Calculated properties

| Crystal | Symmetry | Case | Method | Computed band gap [eV] | experimental value |
|---|---|---|---|---|---|
| AuITe | P2₁/c | lattice parameters and atomic positions from r2SCAN+rVV10 | QSGW with the vertex | 1.56 | optical gap 0.9 eV (approximate value, spectral reflectance) |